crystal; space group; system; functional; conduction band minimum below the vacuum level [eV]
KNCO; R3m, #160; (11-20) surface, film thickness 8.3 Å; BLYP; 0.91